Formula & Space group & Case & Method & Remark & Result & lab value \\
\hline
Ni2AsSe2 & - & sheet, two layers, parallel, Se over As & rev-vdW-DF2 & - & average DOS within approximately ±0.2 eV of the Fermi level 0.570 states/eV per atom & - \\
Au$_{3}$Sn$_{2}$Bi$_{2}$ & C2/m & - & r2SCAN+rVV10 & - & compression modulus 70 GPa & - \\
BaY$_{2}$AgAu$_{2}$In$_{3}$ & Amm2 & - & r2SCAN & - & electronic density of states at the Fermi level N(E$_{F}$) 0.44 per eV per atom & - \\
MnZr$_{2}$Se$_{4}$ & C2/m & - & r2SCAN & - & largest sphere-integrated spin magnetic moment 4.16 Bohr magnetons & - \\
β-brass (CuZn) & Pm$\bar{3}$m & - & r2SCAN & - & electron–phonon mass-enhancement parameter λ 0.30; share of the total EPC constant due to the three lowest-frequency phonon branches 72 %; T$_{c}$ 0.00 K; anisotropic T$_{c}$ 0.00 K; renormalized Sommerfeld coefficient γ$_{0}$(1 + λ$_{ep}$) 1.4 mJ/(K² mol of formula units); D(E$_{F}$) including both spins 0.23 per eV per atom & - \\
Sc2TiO5 & Cmc21 & - & r2SCAN, for one domain at 0 K & - & magnitude of the longitudinal piezoelectric coefficient d$_{33}$ along c 0.0 pC/N & - \\
ScAlGe & Cmcm & - & r2SCAN & - & heat of formation -0.6 eV atom⁻¹ & - \\
C49 ZrSi$_{2}$ & - & +3% strain applied along the [100] axis & HSE06 & - & calculated bandgap energy 0.0 eV & unstrained ZrSi2 (Cmcm): band gap 0 eV (metallic, no gap) \\
Ba$_{4}$CaO$_{5}$ & I4/m & - & HSEsol+SOC & - & directionally averaged hole effective mass (harmonic mean) 0.873 m0 & - \\
CoPt7Si2 & I4/mmm & - & MACE-MPA-0 (machine-learned potential) & - & mean atomic volume 15 Å³/atom & - \\
YSiBr$_{5}$ & P2$_{1}$/m & - & HSE06 & - & calculated minimum direct energy gap 2.55 eV; calculated band gap with SOC 2.54 eV & - \\
Ba$_{2}$MgPd & R3m & - & r2SCAN+rVV10 & - & shortest Mg–Pd bond length 2.69 Å; shortest Ba–Pd bond length 3.49 Å; shortest Ba–Mg bond length 3.51 Å & - \\
TiMnCo$_{2}$Ir$_{2}$Ga$_{2}$ & P$\bar{4}$m2 & - & r2SCAN & - & electronic density of states at the Fermi level N(E$_{F}$) 0.21 per eV per atom & - \\
Pt$_{3}$Cu & I4/mmm & - & LDA & - & average DOS within approximately ±0.2 eV of the Fermi level 1.267 states/eV per atom & - \\
Sr$_{2}$CuAgSb$_{2}$ & P$\bar{6}$m2 & - & r2SCAN+rVV10 & - & zz component of the Sr electric-field-gradient tensor in its principal axis system -0.30 ×10²¹ V/m²; strontium electric field gradient (EFG) asymmetry parameter 0.00; magnitude of C$_{Q}$(Sr) 2.21 MHz; highest Sr NQR frequency 0.369 MHz; zz component of the Cu electric-field-gradient tensor in its principal axis system 6.48 ×10²¹ V/m²; copper electric field gradient (EFG) asymmetry parameter 0.00 & - \\
Zn$_{2}$BeO$_{3}$ & Imm2 & - & r2SCAN+rVV10 & - & heat of formation -2.1 eV atom⁻¹ & - \\
T-Mg$_{3}$Mn$_{2}$Al$_{18}$ & - & - & r2SCAN+SOC & - & Mn orbital moment for magnetization along the a axis 0.007 Bohr magnetons & - \\
okayamalite (Ca$_{2}$SiB$_{2}$O$_{7}$) & - & - & HSE06 & - & calculated bandgap energy 7.7 eV & - \\
Ag$_{2}$MgSnSe$_{4}$ & I$\bar{4}$2m & - & r2SCAN and r2SCAN+rVV10 & - & ε(0) 10 & - \\
Ca$_{2}$RuIr$_{3}$Ge$_{4}$ & P$\bar{4}$m2 & - & r2SCAN & - & mean atomic volume 18 Å³/atom & - \\
Ag$_{2}$SnTe$_{3}$(110) surface & Cmc2$_{1}$ & slab thickness = 6.7 Å & PET-OMat-S (machine-learned potential) & - & surface energy per unit area 0.2 J/m² & - \\
Fe2Ni7 & P-62m & - & r2SCAN & - & modulus of elasticity in shear 80.0 GPa; Young's modulus (Y) 213 GPa; ν 0.33; mass per unit volume 8.88 g/cc; incompressibility K 208 GPa; elastic anisotropy index Aᵁ 0.87 & - \\
Mg$_{4}$W$_{2}$O$_{9}$ & C2/c & - & HSE06 & - & calculated bandgap energy 1.6 eV & - \\
SrCaFe$_{3}$RuSi$_{4}$ & P4/nmm & - & PBEsol & - & mass per unit volume 5.30 g/cc; energy relative to competing phases 79 meV/atom; DOS at E$_{F}$ 0.66 per eV per atom & - \\
Li3Mg3In2 & R3m & - & r2SCAN & - & electronic density of states at the Fermi level N(E$_{F}$) 0.21 per eV per atom & - \\
Ba$_{3}$Al$_{2}$F$_{12}$ & Pnnm & - & r2SCAN & - & heat of formation -4.1 eV atom⁻¹ & - \\
LiTaTe$_{2}$ & P6$_{3}$/mmc & - & PET-OMat-S (machine-learned potential) & - & mean atomic volume 23 Å³/atom & - \\
P6$_{3}$/mmc PdTe (10$\bar{1}$1) on top of Pnnm In$_{4}$Te$_{3}$ (100) & - & - & r2SCAN+rVV10 & - & closest atomic contact across the interface 2.59 Å; interfacial dipole shift 0.68 eV & - \\
CaPtGeO$_{6}$ & P$\bar{3}$1c & T = 600 K & r2SCAN & - & frequency at 50% cumulative lattice thermal conductivity 81 cm-1; frequency at 90% cumulative lattice thermal conductivity 147 cm-1 & - \\
Fe6Zn2C & P4/mmm & - & r2SCAN & - & interband part of Im ε(ω) at a photon energy of 3 eV 14; interband part of Im ε(ω) at a photon energy of 5 eV 7.2 & - \\
BaSrTeSe & R3m & - & r2SCAN & signs depend on the cell's orientation & nonlinear optical coefficient d$_{33}$ 1.51 pm/V; nonlinear optical coefficient d$_{22}$ 1.35 pm/V; nonlinear optical coefficient d$_{31}$ -0.84 pm/V & - \\
GdAl3 & P63/mmc & - & r2SCAN & - & mean atomic volume 20 Å³/atom & - \\